First-principles data

rhombohedral NiCuAl2 (R3m) by DFT-PBEsol -> density of states within about 0.2 eV of the Fermi energy 0.460 states/eV per atom, Voigt–Reuss–Hill shear modulus 54.35 GPa, VRH-averaged elastic modulus E 142.4 GPa, C11 181.4 GPa, C12 94.22 GPa, C13 80.23 GPa
Re (Fm-3m) by MS2 -> density of states within about 0.2 eV of the Fermi energy 0.813 states/eV per atom, ⟨v_F⟩ 7.564 10⁵ m/s
trigonal Ta2Ag (P-3m1) by DFT-r2SCAN -> density of states within about 0.2 eV of the Fermi energy 0.663 states/eV per atom, ⟨v_F⟩ 5.412 10⁵ m/s, Drude plasma energy ħω_p averaged over directions 6.376 eV, in-plane Drude plasma frequency 4.574 eV, free-carrier plasma energy in the c direction 8.952 eV, ⟨ρλ⟩ (orientational average) 8.596 10⁻¹⁶ Ω m²
TiAlCu2 (P4mm) by DFT (LDA) -> density of states within about 0.2 eV of the Fermi energy 0.622 states/eV per atom, ⟨v_F⟩ 3.767 10⁵ m/s